DFT results

crystal; space group; method; remark; total magnetic moment [μB per formula unit]
KScRu2O6; Amm2, #38; PBE; another spin order may be lower; 1.62